Formula, Symmetry, Case, Method, Remark, Result, measured
B2BaSe6Si, "P1, no. 1", -, r²SCAN, -, frequency of the strongest IR mode 517 1/cm; integrated molar absorption coefficient of the strongest IR band 482 km/mol; total infrared intensity 3076 km/mol; highest polar longitudinal optical phonon frequency 630 1/cm, -
Al12CoCu, "Cmmm, no. 65", -, PET-OMat-S (machine-learned potential), -, volume per atom 15.2 A^3/atom, -
PbTl8, "I4/mmm, no. 139", -, r²SCAN, -, DOS(EF) 0.42 per eV per atom, -
delafossite CuInO2, R-3m, F on O's site, HSE06, -, donor level (+1/0) above Ev 1.59 eV; donor level (+1/0) below Ec 0.10 eV, -
O2SSr2TeZn2, "P3m1, no. 156", -, HSE06 with spin–orbit coupling, -, ni at 900 K 9.2e+15 cm^-3, -
Si3CSn2, Cm, "(010) surface, 5.8 Å film", MS1, -, WF 4.87 eV, -
CaO6U2, "Immm, no. 71", -, r2SCAN+U, -, principal component of the electric field gradient at the calcium site 1.60 ×10²¹ V/m²; (Vxx − Vyy)/Vzz at the Ca site 0.80; Ca quadrupolar coupling magnitude 1.58 MHz; highest nuclear quadrupole resonance frequency of calcium 0.315 MHz, -
GaTe3Y, "Ama2, no. 40", holes, HSE06 with spin–orbit coupling, -, Seebeck coefficient at 900 K and a carrier concentration of 1e+18 cm⁻³ 476 uV/K; Seebeck coefficient at 900 K and a carrier concentration of 1e+19 cm⁻³ 350 uV/K; Seebeck coefficient at 900 K and a carrier concentration of 1e+20 cm⁻³ 168 uV/K; Seebeck coefficient at 900 K and a carrier concentration of 1e+21 cm⁻³ 68 uV/K, -
Ge2In2Sr, "P-3m1, no. 164", -, r²SCAN, -, "absorption cross section per particle volume (C_abs/V) for a small sphere immersed in water, 400 to 700 nm 7.7 μm²/μm³; absorption cross section per particle volume (C_abs/V) for a small sphere immersed in water, 700 to 1350 nm 1.6 μm²/μm³", -
Br6HgPd, "C2/m, no. 12", -, r2SCAN+rVV10, -, energy above the convex hull 55 meV atom⁻¹; cohesive energy (E_coh) 2.08 eV/atom; density ρ 5.84 g/cc; E_form (SOC) -0.322 eV/atom, -
Pnma SrSnO3(010) on P-4m2 Si3Ge(110) [diamond structure (100)], -, -, r2SCAN+rVV10 with HSE06 band edges, -, barrier height for holes going from SrSnO3 to Si3Ge -2.81 eV; barrier height for electrons going from Si3Ge to SrSnO3 -0.06 eV, -
Au4Cu(101) surface, "I4/mmm, no. 139", 11.3 Å thick film, HSE06, doubtful: it includes the strain energy of another functional's geometry, specific surface energy 1.11 J m-2, Cu0.2Au0.8 (alloy): mean surface energy 1.14 J/m² (1123 K)
Au3Ti, "Pmmn, no. 59", -, PBEsol, -, bulk modulus 178 GPa, -
Ca2CdCsO4Rb, "Cm, no. 8", -, LDA, -, enthalpy of formation -1.96 eV/atom, -
GaI6Pa, "C2/m, no. 12", -, r2SCAN+rVV10, -, average Bader charge of Ga 0.60 e; average Bader charge of Pa 2.12 e; average Bader charge of I -0.45 e, -
calciotantite (CaO11Ta4), -, -, r²SCAN, -, S11 + S12 at 0 K 2.73 1/TPa; elastic compliance S13 at 0 K -0.80 1/TPa; elastic compliance S33 at 0 K 3.09 1/TPa, -